First-principles data

- In2Al2PBi3 in R3m: PET-OMAD-S (machine-learned potential) cell volume (hexagonal axes, Z = 3) 753.0 Å³
- sodium calcium bismuth oxide NaCa2BiO5 in No. 71: MACE-MPA-0 (machine-learned potential) unit cell volume 284.0 Å³, number of atoms in the cell 18
- potassium thallium indium bromide KTlIn2Br4 in No. 10: r2SCAN+rVV10 unit cell volume 283.7 Å³, number of formula units Z 1
- Mg2PtGa intermetallic in No. 194: r²SCAN volume of the unit cell 141.6 Å³, number of formula units Z 2
- Cd2InAsO2 in No. 139: GGA-PBEsol conventional cell volume 210.9 Å³, number of formula units Z 2
- sodium yttrium tantalum oxide NaY2TaO6 in No. 146: r²SCAN cell volume (hexagonal axes, Z = 3) 407.4 Å³
- Ti2PdCu intermetallic in No. 123: r²SCAN cell volume (4 atoms) 59.74 Å³
- EuNiAl4 in Cmcm: r²SCAN conventional cell volume (Z = 4) 424.1 Å³
- TaMoSi2As2 in P4mm: r2SCAN+SOC cell volume V (Z = 1) 94.16 Å³
- GeSbTe3 in R-3: PBEsol+D3(BJ) volume of the conventional unit cell (hexagonal axes, 30 atoms) 897.8 Å³
- magnesium tin oxide Mg2SnO4 in No. 12: r2SCAN+D3(BJ) unit cell volume (14 atoms) 174.8 Å³, volume per atom 12.49 Å³
- LaBO3 in P21/m: r²SCAN unit cell volume (20 atoms) 266.4 Å³, volume per atom 13.32 Å³
- Ta2FeZn intermetallic in No. 123: AM05 unit cell volume 58.47 Å³, number of atoms in the cell 4
- CaSnC2O6 in No. 148: DFT-LDA cell volume V (hexagonal axes, 30 atoms) 373.4 Å³, volume per atom 12.45 Å³
- AlInGaTe2S2 in Pm: GGA-PBE conventional cell volume (14 atoms) 396.4 Å³, volume per atom 28.31 Å³
- BaTaO2N in No. 26: r²SCAN cell volume 141.3 Å³, number of atoms in the cell 10
- W3Cu2Al3 intermetallic in No. 156: PET-OMat-S (machine-learned potential) unit-cell volume 126.6 Å³, number of atoms in the cell 8
- vanadium germanide V7Ge in No. 200: r2SCAN+SOC unit cell volume (8 atoms) 106.4 Å³
- hafnium molybdenum nitride Hf2MoN3 in No. 71: MACE-MPA-0 (machine-learned potential) volume of the unit cell 136.3 Å³, number of atoms in the cell 12
- ottemannite Sn2S3 in Pnma: PET-OMat (a learned potential that was trained on PBE), at its own relaxed structure and not DFT's cell volume (Z = 4) 508.6 Å³
- Mg4SnSiO8 in No. 216: GGA-PBEsol conventional cell volume (56 atoms) 584.0 Å³
- SbS in No. 88: r2SCAN+rVV10 unit cell volume (32 atoms) 1159 Å³
- In3BAs4 in No. 160: GFN1-xTB (tight binding) unit cell volume (hexagonal axes) 574.4 Å³, number of atoms in the cell 24, volume per atom 23.93 Å³
- SrZrSO6 in P312: PET-OMat-S (machine-learned potential) cell volume V (Z = 1) 121.1 Å³, volume per atom 13.46 Å³